Simulation summary

## LaRhPd (space group Imma)
r²SCAN results
C11: 170 GPa
C12: 94.1 GPa
C13: 124 GPa
C22: 196 GPa
C23: 107 GPa
C33: 159 GPa

## Ac$_2$SiCl$_2$ (space group P-3m1)
r2SCAN+rVV10 results
C11: 87.7 GPa
C12: 37.5 GPa
C13: 38.7 GPa
C33: 60.2 GPa
C44: 36.0 GPa
C14: -2.0 GPa

## TlInS$_2$-III
r²SCAN results
C11: 90.8 GPa
C12: 39.7 GPa
C13: 33.0 GPa
C33: 88.5 GPa
C44: 23.0 GPa

## rhombohedral Ba2AgN (space group R3m, #160)
r2SCAN+rVV10 results
C11: 46.4 GPa
C12: 30.2 GPa
C13: 22.6 GPa
C33: 69.6 GPa
C44: 18.3 GPa
C14: 0.0 GPa

## cubic antiperovskite Sr$_3$GeO (space group Pm-3m)
r2SCAN+rVV10 results
C11: 115 GPa
C12: 22.1 GPa
C44: 40.9 GPa

## Ba$_6$Ga$_5$N (space group R-3c)
r²SCAN results
C11: 52.5 GPa
C12: 20.9 GPa
C13: 16.6 GPa
C33: 55.6 GPa
C44: 18.6 GPa
C14: 3.3 GPa

## C$_{11}$H$_{13}$FN$_2$O$_5$ (space group P-1)
r2SCAN+rVV10 results
C45: -1.2 GPa
C46: 1.5 GPa
C56: -3.3 GPa

## BaBi2Se4 (space group Cmcm)
r2SCAN+rVV10 results
C44: 14.8 GPa
C55: 22.1 GPa
C66: 38.5 GPa

## rosiaite-type PbSb$_2$O$_6$
r²SCAN results
C11: 239 GPa
C12: 117 GPa
C13: 60.7 GPa
C33: 107 GPa
C44: 40.2 GPa
C15: 14.6 GPa

## BaCuIrO5 (space group P-1)
r²SCAN results
C44: 50.5 GPa
C55: 54.4 GPa
C66: 51.3 GPa
C14: -1.9 GPa
C15: 17.1 GPa
C16: -21.5 GPa

## BaPd2Bi2 (space group P21/m)
r2SCAN+rVV10 results
C11: 104 GPa
C13: 61.8 GPa
C23: 57.5 GPa
C33: 99.2 GPa

## Pb3Zr2TiO9 (space group Cm)
r²SCAN results
C46: 12.9 GPa

## YSc$_5$ (space group Cm)
r²SCAN results
C46: -1.0 GPa

## Sc4NSe2S (space group P2/m)
r²SCAN results
C11: 201 GPa
C12: 52.6 GPa
C13: 65.4 GPa
C22: 212 GPa
C23: 65.6 GPa
C33: 203 GPa

## ZrRu$_6$Ga$_5$ (space group Cmmm)
r²SCAN results
C11: 345 GPa
C12: 137 GPa
C13: 158 GPa
C22: 358 GPa
C23: 159 GPa
C33: 333 GPa

## Ba$_4$SrInGa$_5$ (space group P-6m2)
r²SCAN results
C11: 52.9 GPa
C12: 5.7 GPa
C13: 17.3 GPa
C33: 59.7 GPa
C44: 17.6 GPa

## Pd4AuSn (space group C2/m)
r²SCAN results
C44: 65.4 GPa
C55: 40.1 GPa
C66: 59.0 GPa
C15: 20.5 GPa
C25: 1.8 GPa
C35: -10.0 GPa

## MnPO4 (space group Pnma)
r2SCAN+U results
remark: elastically unstable
C11: 223 GPa
C12: 67.9 GPa
C13: 97.6 GPa
C22: 169 GPa
C23: 52.7 GPa
C33: 164 GPa

## Ba$_2$(O$_2$)F$_2$ (space group C2/m)
r²SCAN results
remark: elastically unstable
C46: 16.3 GPa

## Ti4ZnBi (space group Cmmm)
r²SCAN results
C11: 175 GPa
C12: 63.4 GPa
C13: 58.2 GPa
C22: 142 GPa
C23: 95.8 GPa
C33: 204 GPa

## C$_{10}$H$_{10}$O$_2$S$_2$ (space group C2/c)
r2SCAN+rVV10 results
C44: 10.4 GPa
C55: 5.3 GPa
C66: 2.5 GPa
C15: -9.8 GPa
C25: 1.7 GPa
C35: 1.0 GPa

## La$_2$RuZn (space group P2$_1$/m)
r²SCAN results
remark: elastically unstable
C46: -3.7 GPa

## HfTi2As (space group Cmcm)
r²SCAN results
C44: 77.2 GPa
C55: 94.9 GPa
C66: 85.3 GPa

## Ag5Zn2F12 (space group C2/m)
r²SCAN results
C46: 2.8 GPa